DFT results

[LDA] rhombohedral CuSc2O in R3m, (0001) biaxial strain, ε = -3%: volume = 13.2 Å3/atom
[r2SCAN+rVV10] triclinic Zn2Be8Se7S3 in P1: hole effective mass in the heaviest direction = 1.27 m₀, vertical energy spacing from the valence band edge to the next band below = 0.04 eV
[r2SCAN+rVV10] hexagonal SnAsSe3 in P63mc: ε_1 at 633 nm = 11, Im(ε) at 633 nm = 26
[r2SCAN] orthorhombic Pt2B in Fddd: absorption cross section per particle volume (C_abs/V) for a small sphere immersed in water, 400 to 700 nm = 17 μm²/μm³, absorption cross section per particle volume (C_abs/V) for a small sphere immersed in water, 700 to 1350 nm = 4.7 μm²/μm³